Formula  Space group  Functional  Worst-axis ρ$_{0λ}$ [×10⁻¹⁶ Ω m²]  Current spin polarization [%]
Pt$_{12}$Mn$_3$Cr  P4/mmm  r2SCAN  9.74  10